DFT results

compound  symmetry  theory  remark  result
HfTiO4  P1  r2SCAN meta-GGA  signs depend on the cell's orientation  electro-optic coefficient r62 -0.39 pm/V; electro-optic coefficient r33 -0.36 pm/V; electro-optic coefficient r51 -0.30 pm/V; electro-optic coefficient r23 0.18 pm/V; electro-optic coefficient r52 -0.11 pm/V; electro-optic coefficient r42 -0.08 pm/V
BaAg2GeSeS3  P1  r2SCAN and r2SCAN+rVV10  signs depend on the cell's orientation  electro-optic coefficient r12 -0.54 pm/V; electro-optic coefficient r42 -0.42 pm/V; electro-optic coefficient r41 0.41 pm/V; electro-optic coefficient r33 0.36 pm/V; electro-optic coefficient r63 -0.10 pm/V; electro-optic coefficient r61 0.04 pm/V
SbP3O9  Cc  r2SCAN meta-GGA  signs depend on the cell's orientation  electro-optic coefficient r33 -4.27 pm/V; electro-optic coefficient r11 4.02 pm/V; electro-optic coefficient r31 2.89 pm/V; electro-optic coefficient r21 2.60 pm/V; electro-optic coefficient r53 1.39 pm/V; electro-optic coefficient r62 1.27 pm/V
Zn2(SeO4)(TeO3)  P21  r2SCAN meta-GGA  signs depend on the cell's orientation  electro-optic coefficient r12 0.78 pm/V; electro-optic coefficient r63 -0.04 pm/V
Ti3O3N2  Cm  r2SCAN meta-GGA  signs depend on the cell's orientation  electro-optic coefficient r42 1.65 pm/V; electro-optic coefficient r13 1.15 pm/V; electro-optic coefficient r31 -1.12 pm/V; electro-optic coefficient r51 0.78 pm/V
Mg4Te3Se  P-4m2  r2SCAN and r2SCAN+rVV10  signs depend on the cell's orientation  electro-optic coefficient r13 -0.93 pm/V; electro-optic coefficient r51 -0.88 pm/V
Tl3V5O14  P31m  r2SCAN meta-GGA  signs depend on the cell's orientation  electro-optic coefficient r51 10.9 pm/V; electro-optic coefficient r13 4.03 pm/V; electro-optic coefficient r33 -3.82 pm/V; electro-optic coefficient r11 1.46 pm/V
Ag2MgSiTe4  I-42m  r2SCAN and r2SCAN+rVV10  signs depend on the cell's orientation  electro-optic coefficient r63 5.30 pm/V; electro-optic coefficient r41 4.82 pm/V
chalcopyrite-type LiPN2  -  r2SCAN meta-GGA  signs depend on the cell's orientation  electro-optic coefficient r41 -0.81 pm/V; electro-optic coefficient r63 -0.17 pm/V